We ran r2SCAN+rVV10 on rubidium thallium neptunium sulfide (Rb₂TlNpS₄) (#10) and found that its energy of formation is -1.33 eV/atom.